{"compound": "tetragonal BiOI", "space_group": "No. 129", "method": "rVV10", "cell volume V [Å³]": 152.5, "number of atoms in the cell": 6}
{"compound": "BaHgTe2", "space_group": "R-3m", "method": "MACE-MPA-0 (machine-learned potential)", "unit cell volume (hexagonal axes) [Å³]": 435.8, "number of atoms in the cell": 12}